Calculated properties

| Crystal | Symmetry | Theory | Remark | Result |
|---|---|---|---|---|
| As₃Be₂Ge₂P | C2 | DFT-r2SCAN | - | unit cell volume 306.6 Å³; number of atoms in the cell 16 |
| Cl₆NiPtRb₂ | Fm3̄m | r2SCAN+rVV10 | - | unit cell volume (Z = 4) 928.4 Å³ |
| 1T-TiTe2 | P-3m1 | DFT (LDA) | - | unit cell volume (3 atoms) 73.04 Å³ |
| cadmium tin nitride (CdSnN₂) | P4̄m2 | PBE+D3 | - | unit cell volume 64.50 Å³; number of formula units Z 1 |
| Pd2CuIn | P4/mmm | DFT-r2SCAN | - | unit cell volume 61.23 Å³; number of atoms in the cell 4 |
| AgIn₂Sn₂ | I4mm | PBE+D3(BJ) | - | unit cell volume (Z = 2) 246.5 Å³ |
| Li₂Pd₇Pt₇ | C2 | DFT-PBEsol | - | unit cell volume 458.9 Å³; number of atoms in the cell 32 |
| Br₅ClHfRb₂ | I4mm | DFT-PBEsol | doubtful: two programs disagree under PBEsol | unit cell volume 582.4 Å³; number of formula units Z 2 |
| CoHf₄Zn | P4/mmm | GAM | - | unit cell volume 113.7 Å³; number of atoms in the cell 6 |
| Mg₆NbO₈ | Cmme | DFT-r2SCAN | - | unit cell volume 1230 Å³; number of formula units Z 8; volume per atom 10.25 Å³ |
| scandium orthoarsenate (ScAsO₄) | I4₁/a | DFT-PBEsol | - | unit cell volume 245.5 Å³; number of atoms in the cell 24 |
| MoS₆Ta₂ | Cm | r2SCAN+rVV10 | - | unit cell volume 340.9 Å³; number of formula units Z 2 |
| Co2AlRh3S8 | R-3m | r2SCAN+rVV10 | - | unit cell volume (hexagonal axes) 709.0 Å³; number of formula units Z 3 |
| Sc2GaGe | Amm2 | DFT-r2SCAN | - | unit cell volume 155.5 Å³; number of atoms in the cell 8 |
| V13Cu3 | P4/mmm | MACE-MPA-0 (machine-learned potential) | - | unit cell volume (Z = 1) 208.1 Å³ |
| Pd₂PtTa | I4/mmm | DFT-r2SCAN | - | unit cell volume (Z = 2) 122.6 Å³ |
| ordered In₀.₅Al₀.₅P | P4̄m2 | DFT-PBE | - | unit cell volume (4 atoms) 93.71 Å³ |
| Li8PbO6 | R-3 | DFT-r2SCAN | - | unit cell volume (hexagonal axes) 412.6 Å³; number of atoms in the cell 45; volume per atom 9.170 Å³ |
| NdTaO4 | C2/c | DFT-HSE06 | - | unit cell volume 317.8 Å³; number of formula units Z 4 |
| ZrCu2Ag | Fm-3m | SCAN | - | unit cell volume 244.3 Å³; number of atoms in the cell 16 |
| LiEuUF8 | I-4 | r2SCAN+U | - | unit cell volume (22 atoms) 313.5 Å³ |
| ordered GaSb₀.₂₅As₀.₇₅ | P4̄3m | PET-OMat-S (machine-learned potential) | - | unit cell volume 202.8 Å³; number of atoms in the cell 8; volume per atom 25.35 Å³ |
| Co₄Li₃O₈ | P3̄m1 | DFT-r2SCAN | - | unit cell volume (15 atoms) 125.0 Å³ |
| Cd₂Hg₂S₃Se | Pm | DFT-PBEsol | - | unit cell volume (8 atoms) 207.3 Å³ |
| C₂TiV | R3m | DFT-r2SCAN | - | unit cell volume (hexagonal axes) 116.6 Å³; number of atoms in the cell 12; volume per atom 9.721 Å³ |
| Li2BaSiSe4 | I-42m | HSEsol | - | unit cell volume (Z = 2) 390.1 Å³ |
| Ga₂Pd₃Sb₂ | C2/m | DFT-PBE | - | unit cell volume 283.5 Å³; number of formula units Z 2 |
| BaCu2O2 | I41/amd | DFT-r2SCAN | - | unit cell volume (Z = 4) 329.8 Å³; volume per atom 16.49 Å³ |
| La₂O₅Pb | Pbam | MACE-MPA-0 (machine-learned potential) | - | unit cell volume 230.2 Å³; number of formula units Z 2 |
| NSnTh | P4/nmm | r2SCAN+rVV10 | - | unit cell volume 137.4 Å³; number of atoms in the cell 6; volume per atom 22.90 Å³ |
| BeS₂Zn | I4̄2d | DFT-r2SCAN | - | unit cell volume (Z = 4) 268.8 Å³ |
| delta-gallium monoselenide | P6₃mc | r2SCAN+rVV10 | - | unit cell volume 393.0 Å³; number of atoms in the cell 16 |